DFT (r2SCAN) run on Ca4Mn3RuSi4 (P-4m2) finished: nearest neighbours (Mn–Si) = 2.45 Å, nearest neighbours (Ru–Si) = 2.45 Å, nearest neighbours (Ca–Si) = 3.07 Å, nearest neighbours (Ca–Mn) = 3.08 Å
r2SCAN+U run on Na3CrCl6 (P-31c) finished: nearest neighbours (Cr–Cl) = 2.37 Å, nearest neighbours (Na–Cl) = 2.75 Å
DFT (r2SCAN) run on yttrium digermanate (Y2Ge2O7) (P-1) finished: nearest neighbours (Ge–O) = 1.72 Å, nearest neighbours (Y–O) = 2.17 Å
r2SCAN+rVV10 run on Ba2RhSbN (P4/mmm) finished: nearest neighbours (Rh–N) = 1.86 Å, nearest neighbours (Ba–N) = 3.01 Å, nearest neighbours (Ba–Sb) = 3.54 Å
DFT (r2SCAN) run on ordered Hf0.25Ti0.75Mn2 (P3m1) finished: nearest neighbours (Mn–Mn) = 2.43 Å, nearest neighbours (Ti–Ti) = 2.84 Å, nearest neighbours (Ti–Mn) = 2.86 Å, nearest neighbours (Hf–Mn) = 2.92 Å
DFT (r2SCAN) run on LaAu2 (I41/amd) finished: nearest neighbours (Au–Au) = 2.71 Å, nearest neighbours (La–Au) = 3.20 Å
DFT (r2SCAN) run on NaYSi2O6 (P21/c) finished: nearest neighbours (Si–O) = 1.59 Å, nearest neighbours (Y–O) = 2.21 Å, nearest neighbours (Na–O) = 2.31 Å
DFT (r2SCAN) run on WIrP (Pnma) finished: nearest neighbours (Ir–P) = 2.25 Å, nearest neighbours (W–P) = 2.29 Å
r2SCAN+rVV10 run on C11H13N5NiOS4 (P21) finished: nearest neighbours (N–H) = 1.05 Å, nearest neighbours (C–H) = 1.08 Å, nearest neighbours (C–O) = 1.24 Å, nearest neighbours (C–N) = 1.33 Å, nearest neighbours (C–S) = 1.70 Å, nearest neighbours (Ni–S) = 2.15 Å
DFT (r2SCAN) run on Y2Pt3AlSi4 (P-4m2) finished: nearest neighbours (Pt–Si) = 2.38 Å, nearest neighbours (Al–Si) = 2.53 Å, nearest neighbours (Y–Si) = 3.06 Å
DFT (r2SCAN) run on YbAg3Al2 (Cmmm) finished: nearest neighbours (Al–Al) = 2.68 Å, nearest neighbours (Ag–Al) = 2.71 Å, nearest neighbours (Yb–Ag) = 3.08 Å
DFT (r2SCAN) run on La3Sn2O (Pnma) finished: nearest neighbours (La–O) = 2.37 Å, nearest neighbours (La–Sn) = 3.26 Å